tetragonal RhVO$_4$ (space group I4$_1$md, #109) by r2SCAN -> mass per unit volume 5.96 g cm⁻³
rhombohedral InGeSe (space group R$\bar{3}$m, #166) by r2SCAN -> mass per unit volume 5.23 g cm⁻³, energy above the convex hull of competing phases 5 meV per atom, cohesive energy of the solid 3.38 eV/atom
tetragonal La$_2$Pt$_4$Sn$_3$As (space group P$\bar{4}$m2, #115) by r2SCAN -> mass per unit volume 11.1 g cm⁻³
tetragonal LiCd$_2$InTe$_4$ (space group I$\bar{4}$2m, #121) by r²SCAN+rVV10 -> mass per unit volume 5.30 g cm⁻³, energy above the convex hull of competing phases -1 meV per atom, cohesive energy of the solid 2.75 eV/atom
orthorhombic InGaO (space group Pbca, #61) by r2SCAN -> mass per unit volume 5.85 g cm⁻³, cohesive energy of the solid 3.83 eV/atom, D(E$_F$) 0.09 per eV per atom
monoclinic BaSnSb$_2$S$_6$ (space group C2/c, #15) by r²SCAN+rVV10 -> mass per unit volume 4.25 g cm⁻³, energy above the convex hull of competing phases 43 meV per atom, cohesive energy of the solid 3.80 eV/atom
trigonal SrCu$_2$GeS$_4$ (space group P3$_2$21, #154) by r2SCAN -> mass per unit volume 4.17 g cm⁻³, energy above the convex hull of competing phases -9 meV per atom, cohesive energy of the solid 4.10 eV/atom; vs measured: SrCu2GeS4 (trigonal): density 4.12 g/cm³ (calculated from X-ray cell)
tetragonal Sr$_2$Ca$_2$As$_2$O (space group I4/mmm, #139) by r2SCAN -> mass per unit volume 4.07 g cm⁻³, energy above the convex hull of competing phases -78 meV per atom, cohesive energy of the solid 4.32 eV/atom
trigonal Ga$_3$PAsSb (space group P3m1, #156) by r2SCAN -> mass per unit volume 5.068 g cm⁻³, average nearest-neighbor distance ⟨d$_{NN}$⟩ 2.439 angstrom, lattice parameter along the a axis 4.068 angstrom, lattice constant c 9.987 angstrom, average distance from the Ga site to its 4 nearest neighbors 2.495 angstrom
rhombohedral BaSrCuGa (space group R3m, #160) by r²SCAN+rVV10 -> mass per unit volume 4.27 g cm⁻³
La4O5 (space group R-3m) by r2SCAN -> mass per unit volume 6.93 g cm⁻³, energy above the convex hull of competing phases 54 meV per atom, cohesive energy of the solid 6.68 eV/atom, D(E$_F$) 0.17 per eV per atom
orthorhombic ZrNbSi (space group Pnma, #62) by r2SCAN -> mass per unit volume 6.50 g cm⁻³, energy above the convex hull of competing phases -51 meV per atom, cohesive energy of the solid 6.41 eV/atom, D(E$_F$) 0.56 per eV per atom
Tl3Sn2Bi4 (space group Cccm) by r²SCAN+rVV10 -> mass per unit volume 10.29 g cm⁻³, energy above the convex hull of competing phases 32 meV per atom, cohesive energy of the solid 2.67 eV/atom, D(E$_F$) 0.42 per eV per atom
monoclinic ordered Ta$_{0.5}$Nb$_{0.5}$Mo$_5$ (space group C2/m, #12) by r2SCAN -> mass per unit volume 10.68 g cm⁻³, average nearest-neighbor distance ⟨d$_{NN}$⟩ 2.735 angstrom, lattice parameter along the a axis 8.978 angstrom, b-axis length 8.971 angstrom, lattice constant c 5.258 angstrom, conventional-cell β 115.1 degrees
huntite-type LaSc$_3$(BO$_3$)$_4$ by r2SCAN -> mass per unit volume 3.80 g cm⁻³, energy above the convex hull of competing phases -6 meV per atom, cohesive energy of the solid 7.04 eV/atom; vs measured: LaSc3(BO3)4 (monoclinic, C2/c): density 3.8 g/cm³ (single crystal, undoped)
amorphous Si48B30Al22 oxynitride with 35% N by r²SCAN+rVV10 (remark: a learned potential made the glass) -> mass density ρ$_m$ 2.566 g cm⁻³, tensile modulus 122.599 GPa, average coordination number of the cations 3.797, avg. bond length 1.654 angstrom, formation energy -2.178 eV/atom